{"compound": "Sc2ZrFe", "space_group": "Cmcm", "method": "r2SCAN", "mean atoms-in-molecules (AIM) charge on Sc [e]": 1.22, "mean atoms-in-molecules (AIM) charge on Zr [e]": -0.08, "mean atoms-in-molecules (AIM) charge on Fe [e]": -2.36}
{"compound": "Th2CBr3", "space_group": "C2/m", "method": "r2SCAN+rVV10", "V/N [A^3/atom]": 28.3}